Calculated properties

Calculations on Hg4SSe3 (Cm) (on the lattice of Cd4SSe3) with PBEsol yield a min. optical phonon freq. at Γ (imag. as negative) of 14.88 1/cm. Calculations on orthorhombic intermetallic WRuCoPt (Pmmm) with PET-OMat-S (machine-learned potential) yield a min. optical phonon freq. at Γ (imag. as negative) of 50.99 1/cm. Calculations on cubic intermetallic HfMnAuRh (F-43m) with PET-OMat-S (machine-learned potential) yield a min. optical phonon freq. at Γ (imag. as negative) of 62.88 1/cm. Calculations on orthorhombic La2InGe3Al4 (Amm2) with r2SCAN yield a min. optical phonon freq. at Γ (imag. as negative) of 54.79 1/cm. Calculations on rhombohedral Sc2NS (R3m) with PBEsol yield a min. optical phonon freq. at Γ (imag. as negative) of 226.7 1/cm, a phonon contribution to the basal-plane electrical resistivity at room temperature of 20.09 μΩ cm, a phonon contribution to the c-axis resistivity at room temperature of 99.98 μΩ cm, an electron-phonon coupling strength λ of 0.305 and a conduction-electron mean free path at room temperature of 5.971 nm. With r2SCAN, we obtain for tetragonal intermetallic Ir3Ga2Al (P4/mmm) (+1.5% biaxial strain parallel to (001)) a min. optical phonon freq. at Γ (imag. as negative) of 65.64 1/cm. Calculations on rhombohedral In2Sc3N5 (indium scandium nitride) (R3m) with r2SCAN yield a min. optical phonon freq. at Γ (imag. as negative) of 53.84 1/cm, a mean clamped-ion dielectric constant of 6.324 and an isotropically averaged refractive index n(λ → ∞) of 2.515. With PET-OMat-S (machine-learned potential), we obtain for trigonal HfTiSi2C4 (P3m1) a min. optical phonon freq. at Γ (imag. as negative) of 63.07 1/cm. Calculations on CuAu-ordered CuInS2 (P-4m2) (+3% (110) biaxial strain, out-of-plane dimension fixed) with r2SCAN yield a min. optical phonon freq. at Γ (imag. as negative) of 66.57 1/cm. With PET-OMAD-S (machine-learned potential), we obtain for orthorhombic intermetallic IrAl5 (Pmmm) (+1.6% biaxial strain parallel to (010)) a min. optical phonon freq. at Γ (imag. as negative) of 108.5 1/cm. With PBEsol, we obtain for hexagonal Ti6TaAlC4 (titanium tantalum aluminum carbide) (P-6m2) a min. optical phonon freq. at Γ (imag. as negative) of 29.55 1/cm. With MACE-MPA-0+D3(BJ) (machine-learned potential), we obtain for monoclinic C22H8NiO6S12 (P21/c) (external pressure of 1.5 GPa) a min. optical phonon freq. at Γ (imag. as negative) of 10.86 1/cm. With HSE06, we obtain for MoSiGe (P3212) a min. optical phonon freq. at Γ (imag. as negative) of 158.1 1/cm. Calculations on tetragonal LiIn2PS2 (I-4m2) with PET-OMat-S (machine-learned potential) yield a min. optical phonon freq. at Γ (imag. as negative) of 60.48 1/cm, an isotropic average of the lattice thermal conductivity tensor at room temperature of 14.09 W/(m K), an in-plane (⊥ c) lattice thermal conductivity at room temperature of 18.39 W/(m K) and an average lattice thermal conductivity of the isotopically pure crystal at room temperature of 14.20 W/(m K). With rigid-ion Morse (force field), we obtain for rhombohedral MnSnO3 (manganese tin oxide) (R-3) (at the lattice parameters of MgSnO3) a min. optical phonon freq. at Γ (imag. as negative) of 169.2 1/cm. Calculations on IrIn2 (I4/mcm) with PET-OMat-S (machine-learned potential) yield a min. optical phonon freq. at Γ (imag. as negative) of 66.64 1/cm. With r2SCAN, we obtain for RbNa2TaSe4 (I-42m) (at 4 GPa) a min. optical phonon freq. at Γ (imag. as negative) of 42.03 1/cm, a mean clamped-ion dielectric constant of 4.511, an isotropically averaged refractive index n(λ → ∞) of 2.124 and a double refraction (ne − no) of -0.016. With rVV10, we obtain for monoclinic HSbS2 (C2/m) a min. optical phonon freq. at Γ (imag. as negative) of -26.62 1/cm. Calculations on hexagonal intermetallic Ni3Au2Bi (P-6m2) with HSE06 yield a min. optical phonon freq. at Γ (imag. as negative) of 33.02 1/cm. With PBEsol, we obtain for tetragonal SrNi2Si2N (I4/mmm) (under uniaxial strain of +1% in the [100] direction) a min. optical phonon freq. at Γ (imag. as negative) of 131.9 1/cm. Calculations on tetragonal Hg2STe (I-42d) (at the lattice parameters of Cd2STe) with PET-OMAD-S (machine-learned potential) yield a min. optical phonon freq. at Γ (imag. as negative) of 13.71 1/cm. With PBEsol, we obtain for cubic KLiGeCl6 (F-43m) a min. optical phonon freq. at Γ (imag. as negative) of -182.0 1/cm. With HSE06, we obtain for hexagonal Sr2Zn2GeSn (P-6m2) a min. optical phonon freq. at Γ (imag. as negative) of 66.57 1/cm. With HSE06, we obtain for hexagonal TaGe2 (tantalum germanide) (P6422) (at the lattice parameters of TaSi2) a min. optical phonon freq. at Γ (imag. as negative) of 87.56 1/cm. Calculations on rhombohedral intermetallic Pt3Au2 (R-3m) (sheared by +3% between the [11-20] and [0001] axes) with EAM (force field) yield a min. optical phonon freq. at Γ (imag. as negative) of 34.35 1/cm. Calculations on orthorhombic intermetallic Zr2Co2Ag (Immm) (+1.5% (001) biaxial strain, out-of-plane dimension fixed) with PBEsol yield a min. optical phonon freq. at Γ (imag. as negative) of 107.0 1/cm. Calculations on tetragonal Rb2MgCl2Br2 (I4/mmm) with optPBE-vdW yield a min. optical phonon freq. at Γ (imag. as negative) of 48.37 1/cm. With MACE-MPA-0 (machine-learned potential), we obtain for Pb2Ge2SeTe3 (R-3m) a min. optical phonon freq. at Γ (imag. as negative) of -70.24 1/cm. Calculations on trigonal CsNaAg2Te2 (cesium sodium silver telluride) (P-3m1) with SevenNet-0+D3(BJ) (machine-learned potential) yield a min. optical phonon freq. at Γ (imag. as negative) of 37.29 1/cm. With SevenNet-0 (machine-learned potential), we obtain for cubic intermetallic VNi2Al (Fm-3m) a min. optical phonon freq. at Γ (imag. as negative) of 61.74 1/cm. With SevenNet-l3i5 (machine-learned potential), we obtain for orthorhombic InBiO4 (indium bismuth oxide) (Cmmm) (+0.75% biaxial strain parallel to (001)) a min. optical phonon freq. at Γ (imag. as negative) of 86.91 1/cm. With r2SCAN, we obtain for monoclinic RuAsTe (P21/c) (sheared by +3.6% between the [100] and [010] axes) a min. optical phonon freq. at Γ (imag. as negative) of 100.5 1/cm.